K2BaSrAs2 (P-6m2) | a fit to the RPA's screening (on r2SCAN's bands) | inverse screening length 1.16 Å⁻¹
Sn<sub>2</sub>KSe<sub>4</sub> (Cm) | a fit to the RPA's screening (on r2SCAN's bands) | inverse screening length 1.13 Å⁻¹
Ga<sub>2</sub>Na<sub>2</sub>S<sub>3</sub> (C2/m) | a fit to the RPA's screening (on r2SCAN's bands) | inverse screening length 1.19 Å⁻¹
NaMg3InS5 (C2/m) | a fit to the RPA's screening (on r2SCAN's bands) | inverse screening length 1.27 Å⁻¹
orthorhombic AgCsCl<sub>2</sub> | a fit to the RPA's screening (on r2SCAN's bands) | inverse screening length 1.28 Å⁻¹
As<sub>8</sub>P<sub>8</sub>Te<sub>4</sub> (P-1) | a fit to the RPA's screening (on r2SCAN's bands) | inverse screening length 1.16 Å⁻¹
BeF<sub>2</sub> (I-43m) | a fit to the RPA's screening (on r2SCAN's bands) | inverse screening length 1.39 Å⁻¹
AlLiSe2 (I-42d, tetragonal) | a fit to the RPA's screening (on r2SCAN's bands) | inverse screening length 1.17 Å⁻¹
SnKBr<sub>3</sub> (R3c) | a fit to the RPA's screening (on r2SCAN's bands) | inverse screening length 1.09 Å⁻¹
CaLiSb (Pnma) | a fit to the RPA's screening (on r2SCAN's bands) | inverse screening length 1.16 Å⁻¹